Simulation summary

| compound | symmetry | functional | result |
|---|---|---|---|
| Pd₂Ca₂Ba | C2/m, No. 12 | r2SCAN | Ca–Pd nearest-neighbor distance 2.90 Å; Ba–Pd nearest-neighbor distance 3.41 Å |
| NpBe₂RbCl₈ | R-3, No. 148 | r2SCAN+rVV10 | Be–Cl nearest-neighbor distance 1.93 Å; Np–Cl nearest-neighbor distance 2.76 Å; Rb–Cl nearest-neighbor distance 3.54 Å |
| PtZr₆C₄ | Cmcm, No. 63 | r2SCAN | Zr–C nearest-neighbor distance 2.26 Å; Zr–Pt nearest-neighbor distance 2.64 Å |
| C16H14N2O3 | P-1 | r2SCAN+rVV10 | H–N nearest-neighbor distance 1.01 Å; C–H nearest-neighbor distance 1.08 Å; C–O nearest-neighbor distance 1.23 Å; C–N nearest-neighbor distance 1.29 Å; closest C–C contact distance 1.38 Å |
| C₂₂H₂₄O₈ | P-1, No. 2 | r2SCAN+rVV10 | H–O nearest-neighbor distance 1.01 Å; C–H nearest-neighbor distance 1.08 Å; C–O nearest-neighbor distance 1.23 Å; closest C–C contact distance 1.39 Å |
| Al₃Pd₄Hf | R-3m, No. 166 | r2SCAN | Pd–Al nearest-neighbor distance 2.58 Å; Hf–Pd nearest-neighbor distance 2.76 Å |
| CrPt₂S₆ | C2/m, No. 12 | r2SCAN+rVV10 | Cr–S nearest-neighbor distance 2.38 Å; Pt–S nearest-neighbor distance 2.38 Å |
| SrTl₃Rb₃Br₈ | R-3m, No. 166 | r2SCAN+rVV10 | Sr–Br nearest-neighbor distance 3.05 Å; Tl–Br nearest-neighbor distance 3.32 Å; Rb–Br nearest-neighbor distance 3.39 Å |